First-principles data

Formula  Space group  Theory  Pd 4d contribution to N(E$_{F}$) in states per eV per Pd atom  Au 5d contribution to N(E$_{F}$) in states per eV per Au atom  Ga 4s contribution to N(E$_{F}$) in states per eV per Ga atom  Ga 4p contribution to N(E$_{F}$) in states per eV per Ga atom
Pd7AuGa2  I4/mmm  r2SCAN meta-GGA  0.32  0.19  0.078  0.25